Calculated properties

formula & symmetry & functional & remark & result \\
\hline
InScN$_2$ & No. 59 & PET-OMAD-S (machine-learned potential) & - & unit cell volume (8 atoms) 94.79 Å³ \\
RhCaKH$_6$ & No. 216 & DFT (r2SCAN) & - & unit cell volume (Z = 4) 423.7 Å³ \\
IrCoV$_2$ & No. 123 & DFT (r2SCAN) & - & unit cell volume 50.76 Å³; number of formula units Z 1 \\
CoIr$_2$Ru & No. 123 & MACE-MPA-0 (machine-learned potential) & - & unit cell volume 54.42 Å³; number of atoms in the cell 4 \\
ScZnAlC2 & P-4m2 & DFT-PBEsol & - & unit cell volume 66.04 Å³; number of formula units Z 1 \\
NaLi$_{2}$AsO$_{4}$ & Pmn2$_{1}$ & hybrid DFT (HSE06) & - & unit cell volume 184.4 Å³; number of atoms in the cell 16 \\
Pd$_3$YP & No. 107 & mBEEF & - & unit cell volume (Z = 2) 170.8 Å³; volume per atom 17.08 Å³ \\
CdHg2Te3 & Cmc21 & SevenNet-l3i5 (machine-learned potential) & - & unit cell volume 884.7 Å³; number of formula units Z 4 \\
Sn$_3$Pt$_2$Zr & No. 115 & r2SCAN+rVV10 & - & unit cell volume (12 atoms) 262.7 Å³ \\
Cs$_2$SiH$_6$ & No. 225 & DFT (r2SCAN) & - & unit cell volume (Z = 4) 619.3 Å³; volume per atom 17.20 Å³ \\
SrCa2N2 & P-3m1 & DFT (r2SCAN) & - & unit cell volume 92.91 Å³; number of formula units Z 1; volume per atom 18.58 Å³ \\
Ga4S2SeTe & Pm & DFT-PBE & - & unit cell volume (8 atoms) 218.9 Å³; volume per atom 27.36 Å³ \\
Ti$_2$CdC & No. 160 & HSE12 & - & unit cell volume (hexagonal axes, Z = 3) 177.7 Å³; volume per atom 14.81 Å³ \\
HfZr2CN2 & P3m1 & DFT-PBE & - & unit cell volume 73.77 Å³; number of atoms in the cell 6 \\
PdSCl & No. 12 & r2SCAN+rVV10 & - & unit cell volume 250.0 Å³; number of atoms in the cell 12 \\
Ga$_2$Zn$_2$MgY & No. 164 & DFT (r2SCAN) & - & unit cell volume (Z = 1) 110.3 Å³; volume per atom 18.39 Å³ \\
NbTi$_2$N$_3$ & No. 12 & SevenNet-0 (machine-learned potential) & - & unit cell volume (24 atoms) 242.5 Å³ \\
NaBBr4 & Cmcm, orthorhombic & rev-vdW-DF2 & - & unit cell volume (24 atoms) 688.3 Å³ \\
NiPSe & No. 31 & DFT (r2SCAN) & - & unit cell volume 95.10 Å³; number of formula units Z 2 \\
SnPd$_8$ & No. 139 & vdW-DF-C09 & - & unit cell volume (Z = 2) 271.5 Å³ \\
Zn$_5$Ni & No. 155 & DFT-PBEsol & - & unit cell volume (hexagonal axes, 18 atoms) 231.6 Å³; volume per atom 12.87 Å³ \\
PbBa$_2$Br$_3$I$_3$ & No. 189 & r2SCAN-L & - & unit cell volume 320.2 Å³; number of atoms in the cell 9 \\
Zr$_2$Se$_2$S & No. 12 & DFT (r2SCAN) & - & unit cell volume 445.0 Å³; number of atoms in the cell 20 \\
BiPd$_2$Y & No. 225 & r2SCAN+rVV10 & - & unit cell volume 322.6 Å³; number of formula units Z 4; volume per atom 20.16 Å³ \\
Cs2NaCoO4 & P21/m & r2SCAN+U & - & unit cell volume 301.4 Å³; number of formula units Z 2; volume per atom 18.84 Å³ \\
KLaZr2O6 & Fm-3m & DFT-PBEsol & - & unit cell volume 560.3 Å³; number of formula units Z 4 \\
Pt$_2$Hf$_3$ & No. 164 & AM05 & - & unit cell volume (Z = 1) 101.6 Å³; volume per atom 20.32 Å³ \\
Li$_2$IBr & No. 129 & r2SCAN+D4 & - & unit cell volume 191.0 Å³; number of formula units Z 2; volume per atom 23.87 Å³ \\
Sn3Ge5 & P-43m & r2SCAN+rVV10 & - & unit cell volume 216.4 Å³; number of atoms in the cell 8; volume per atom 27.04 Å³ \\
germanium (Ge) & - & DFT (LDA) & - & unit cell volume (8 atoms) 178.6 Å³ \\
KAg2SbS4 & I-42m & BLYP & it relaxed far from the starting structure & unit cell volume (16 atoms) 464.8 Å³ \\
IrSbP & No. 14 & r2SCAN+SOC & - & unit cell volume 223.9 Å³; number of formula units Z 4; volume per atom 18.66 Å³ \\